Task: estimate the r2SCAN+U result for Na12Co4TaO4(CO3)4(PO4)3 (P1).
Answer: volume of the unit cell (52 atoms) 617.2 Å³

Task: estimate the LDA result for IrCo3 (No. 221) (remark: doubtful).
Answer: unit cell volume 43.52 Å³ and number of formula units Z 1

Q: What does r2SCAN-L give for InAl2N3 (No. 156)?
A: The volume of the conventional unit cell is 72.43 Å³ and the number of formula units Z is 1.

Q: What does r²SCAN give for BaMgSn (No. 129)?
A: The unit cell volume (6 atoms) is 199.6 Å³.

Q: What does r²SCAN give for Ca2Rh3PdSb4 (No. 115)?
A: The unit-cell volume is 216.2 Å³ and the number of atoms in the cell is 10.

Task: estimate the r2SCAN+rVV10 result for Mg2HgSb2 (P3m1).
Answer: unit cell volume (Z = 1) 129.9 Å³

Q: What does r2SCAN+rVV10 give for Na2SnSCl2 (No. 44)?
A: The unit cell volume (12 atoms) is 281.9 Å³ and the volume per atom is 23.49 Å³.

Q: What does SCAN+rVV10 give for LaCo2Ge2 (No. 139)?
A: The cell volume V is 165.9 Å³ and the number of formula units Z is 2.

Q: What does MACE-MPA-0 (a learned potential that was trained on PBE), at its own relaxed structure and not DFT's give for sodium trititanate (Na2Ti3O7) (No. 11)?
A: The unit-cell volume (24 atoms) is 299.3 Å³.

Q: What does r²SCAN give for TbPdTl (No. 189)?
A: The unit cell volume (Z = 3) is 199.6 Å³ and the volume per atom is 22.18 Å³.

Q: What does PET-MAD-S 1.6 (machine-learned potential) give for strontium aluminum niobate (Sr2AlNbO6) (No. 225)?
A: The unit cell volume (40 atoms) is 472.7 Å³.

Q: What does r²SCAN give for Mg2GeO4 (Pnma)?
A: The unit cell volume (Z = 4) is 304.6 Å³.

Task: estimate the r²SCAN result for RuAu (Fddd).
Answer: volume of the unit cell 244.6 Å³ and number of formula units Z 8

Q: What does HSE12s give for KSr2AsO (No. 123)?
A: The cell volume V (Z = 1) is 124.9 Å³ and the volume per atom is 24.98 Å³.

Task: estimate the r2SCAN+U result for MnCrO3(OH) (Pc).
Answer: unit cell volume 117.9 Å³ and number of formula units Z 2

Task: estimate the r2SCAN+rVV10 result for bismuth arsenide (BiAs) (No. 225).
Answer: unit-cell volume 212.0 Å³ and number of formula units Z 4